First-principles data

Q: What does MS-B86bl give for MnTl2SiSe4 (I-42m, No. 121)?
A: The largest atomic spin magnetic moment is 4.394 μB.

Q: What does r²SCAN give for MnMgSe2 (P4/mmm, No. 123) (remark: not the ground state)?
A: The largest atomic spin magnetic moment is 4.622 μB and the orbital moment m_orb of the most strongly magnetic element is 0.005 μB.

Task: estimate the HSE06 result for CoFeO4 (Imm2, No. 44) (on the lattice of FeIrO4).
Answer: largest atomic spin magnetic moment 1.945 μB

Q: What does SCAN give for NiLuLiSi (F-43m, No. 216) (on the lattice of LiScNiSi)?
A: The largest atomic spin magnetic moment is 0.000 μB.

Task: estimate the HSE06 result for AlRuCrHf (F-43m, No. 216) (spins parallel).
Answer: largest atomic spin magnetic moment 3.252 μB

Q: What does HSE12 give for Co2BaF6 (P-31m, No. 162)?
A: The largest atomic spin magnetic moment is 2.786 μB.